ordered Mg₀.₇₅Zn₀.₂₅O in Cmmm, orthorhombic, (010) face, MgZnO₂-terminated, with Mg₂O₂ beneath, from the bulk band edges
functional: r2SCAN meta-GGA
surface ionization energy: 5.5 eV

HoCoC in P4₂/mmc, tetragonal, (001) face
functional: r2SCAN meta-GGA
work function: 4.7 eV

Sb₄AsPS₄ in Cm, monoclinic
functional: MS0
remark: doubtful: it includes the strain energy of another functional's geometry
energy of mixing from Sb2AsS2 and Sb2PS2 in the C2/m structure: 4.777 meV/atom

SrPb₂I₆ in C2/m, monoclinic
functional: r2SCAN+rVV10
electron mass (along b): 0.27 m_e
electron mass (at 28° from the normal to the ab plane): 0.97 m_e
electron mass (at 5° from [10−1]): 4.1 m_e

Ca₂BN₂F in Pnma, orthorhombic, conduction electrons
functional: HSE06+SOC
Seebeck coefficient at 900 K (doping 1e+18 per cm³): -633 μV/K
Seebeck coefficient at 900 K (doping 1e+19 per cm³): -437 μV/K
Seebeck coefficient at 900 K (doping 1e+20 per cm³): -257 μV/K
Seebeck coefficient at 900 K (doping 1e+21 per cm³): -113 μV/K

TiMn₄Sn in F4̄3m, cubic
functional: r2SCAN meta-GGA
electrons per atom (filled shells, Sn 5p): 3.3
band centre from the Fermi level (filled shells, Sn 5p): -3.99 eV

BiGaO₃ in P2₁/c, monoclinic
functional: DFT (PBEsol)
volume: 14 Å³/atom

RbCrO3Cl in P21/c
functional: r2SCAN meta-GGA
isochoric specific heat at 298 K: 0.536 J/(g K)

TaW in Fd3̄m, cubic
functional: r2SCAN meta-GGA
density: 18.07 g/cm³
energy above competing phases: 39 meV/atom
cohesive energy: 8.03 eV/atom
states at Fermi level: 0.73 per eV per atom

BiCuS in P1, at 300 K
functional: r2SCAN meta-GGA
lattice thermal conductivity (a): 1.4 W/(m K)
lattice thermal conductivity (b): 0.97 W/(m K)
lattice thermal conductivity (c): 0.50 W/(m K)

K2PtBr4 in P4/mmm, at 300 K
functional: r2SCAN+rVV10
cubic forces at classical thermal displacements percent of harmonic: 25
four phonon percent of heat carrying phonons scattering: 15
tunnelling percent of conductivity: 14

MgNiIr in Imma, orthorhombic
functional: r2SCAN meta-GGA
unscreened plasma energy of free electrons: 4.26 eV
least unscreened plasma energy over polarisations: 3.63 eV
lowest plasmon: 17.02 eV
plasmonic quality −ε1/ε2 at 633 nm: 0.50
sunlight absorbed by an opaque piece: 32 %
daylight through a 10 nm film: 20 %

Sr₂CaPd₄Sb₃ in P4̄m2, tetragonal
functional: r2SCAN meta-GGA
bulk modulus: 72 GPa

YbAuSb in P63mc
functional: r2SCAN meta-GGA
interband ε2 (0.5 eV): 25
interband ε2 (0.75 eV): 21
interband ε2 (1 eV): 18
interband ε2 (1.25 eV): 15
interband ε2 (1.5 eV): 12
interband ε2 (2 eV): 14

In₄N₃P in Cm, monoclinic
functional: r2SCAN meta-GGA
energy of formation: 0.0 eV/atom

Cu₂InAlSeS₃ in P1, triclinic, (100) face, Cu-terminated, with S beneath, from the bulk band edges
functional: r2SCAN meta-GGA
surface electron affinity: 4.3 eV

tetragonal CdSnP₂ (100) deposited on cubic ZnSe (100), fit 2
functional: HSE06 hybrid DFT
remark: not checked against measurements
valence offset (film less substrate): 0.14 eV
conduction offset (film less substrate): -1.00 eV

Pd₉AgZn₂ in P4/mmm, tetragonal
functional: r2SCAN meta-GGA
volume: 15 Å³/atom

hexagonal YSF, F-site vacancy (V_F), site 2d at 1/3 2/3 0.75, in the growth that favours it most
functional: r2SCAN with HSE06 band edges
remark: The perfect crystal gains by a distortion that a defect or a carrier set off in another calculation, so it is probably unstable at 0 K, and these numbers are for the undistorted form
formation energy with Fermi level at valence band top (charge +1): -3.53 eV
formation energy with Fermi level at valence band top (charge 0): 0.00 eV

Ga₂SnBi in P2₁/m, monoclinic
functional: r2SCAN+rVV10
remark: elastically unstable
density: 7.79 g/cm³

Ba3IrO5 in Pnnm
functional: r2SCAN meta-GGA
net moment: 0.1 μB/atom

β-GaS, +1.2% shear strain between [1-100] and [0001]
functional: PET-MAD-S 1.6+D3(BJ) (machine-learned potential)
lowest optical phonon at the zone centre (negative if imaginary): 20.68 cm⁻¹

ReB2 in R-3m, +1.6% biaxial strain in the (10-10) plane, other dimensions held
functional: PET-OMAD-S (machine-learned potential)
lowest optical phonon at the zone centre (negative if imaginary): 84.31 cm⁻¹

Fd-3m La2Zr2O7(110) on Fm-3m CaF2(110)
functional: r2SCAN+rVV10
work of separation: 1.10 J/m²
shortest distance across: 2.25 Å
interface dipole: 0.26 eV

SrAg₂NpCl₈ in P1̄, triclinic
functional: HSE06 hybrid DFT
theoretical least direct gap: 2.44 eV

R-3m AgScO2(01-12) on P3121 Se(10-10)
functional: r2SCAN+rVV10
work of separation: 0.420 J/m²
shortest distance across: 2.73 Å
interface dipole: 0.140 eV

Mn₂Pd₃Ni in C2/m, monoclinic, -2.4% uniaxial strain along [010]
functional: PBEsol+DMFT
largest lasting moment of a d shell in the paramagnet: 3.991 μB
largest instantaneous moment of a d shell: 4.076 μB

Ba3Mo2O9 in R-3c, holes
functional: r2SCAN+SOC
remark: The holes are so heavy that they may hop rather than move in bands, which the calculation assumes
Seebeck coefficient at 600 K (doping 1e+18 per cm³): 762 μV/K
Seebeck coefficient at 600 K (doping 1e+19 per cm³): 563 μV/K
Seebeck coefficient at 600 K (doping 1e+20 per cm³): 365 μV/K
Seebeck coefficient at 600 K (doping 1e+21 per cm³): 168 μV/K

In₅Al₂As₄P₃ in R3m, rhombohedral
functional: SevenNet-l3i5 (machine-learned potential)
remark: without LO-TO splitting
top optical phonon: 420 cm-1

SrCd₂Sb₂ in P3̄m1, trigonal, (101̄2) face, terminated by half a layer of Sr, with Cd beneath
functional: r2SCAN+rVV10
tensile surface stress averaged over directions: 0.1 N/m

GaAs, Be incorporated on the Ga sublattice adjacent to Be incorporated on the Ga sublattice (Be_Ga–Be_Ga)
functional: HSE06 hybrid DFT
net spin moment (charge -2): 0 μB

scheelite-type SrMoO4 in I41/a
functional: r2SCAN meta-GGA
strongest Raman line: 902 cm-1
strongest Raman line percent of area: 36
strongest Raman line efficiency: 310 ×10⁻⁹ per cm per sr
total Raman efficiency: 860 ×10⁻⁹ per cm per sr
mean electronic permittivity: 3.46